formula; space group; method; result
Nd2Au2GaBi; P-6m2; PET-OMat-S (machine-learned potential); "unit-cell volume (Z = 1) 150.7 Å³; volume per atom 25.12 Å³"
W3GeSi5; Fmm2; MACE-MPA-0 (machine-learned potential); "unit cell volume 495.8 Å³; number of atoms in the cell 36"
V2TaIr9; P4/mmm; DFT (r2SCAN); "volume of the unit cell (12 atoms) 169.9 Å³; volume per atom 14.16 Å³"
GaAlS2Se; Cmc2_1; HSE06+D3; "unit cell volume 424.8 Å³; number of formula units Z 4"
Ni3Sb; Pm-3m; MS-PBEl; "unit cell volume 50.25 Å³; number of atoms in the cell 4; volume per atom 12.56 Å³"
Ru2Ag; P-6m2; DFT (r2SCAN); "unit cell volume 88.70 Å³; number of atoms in the cell 6"
YGaGeO5; Pbam; DFT (r2SCAN); "cell volume V 350.4 Å³; number of formula units Z 4"
CrB-type YCo; -; MACE-MPA-0 (machine-learned potential); "cell volume 162.6 Å³; number of atoms in the cell 8"
CsAgO; I4/mmm; DFT (PBEsol); "cell volume (Z = 8) 632.0 Å³; volume per atom 26.33 Å³"
CrGaSe3; Cmc2_1; rev-vdW-DF2; "unit cell volume 446.3 Å³; number of formula units Z 4"
KCu4Se3; P4/mmm; DFT (PBEsol); "conventional cell volume (8 atoms) 150.5 Å³; volume per atom 18.81 Å³"
Sb3S4; P6_3/m; PET-OMAD-S (machine-learned potential); "cell volume V 331.7 Å³; number of formula units Z 2"
chalcopyrite magnesium silicon arsenide; -; DFT (r2SCAN); "cell volume V 373.9 Å³; number of atoms in the cell 16"
Zn3HgS2Se2; C2; DFT (r2SCAN); "cell volume V 360.9 Å³; number of atoms in the cell 16; volume per atom 22.56 Å³"
Sc4IrB2As; I4/mcm; DFT (r2SCAN); cell volume V (32 atoms) 505.6 Å³
Co2HfSi2; I4/mmm; SCAN; "volume of the unit cell (Z = 2) 128.6 Å³; volume per atom 12.86 Å³"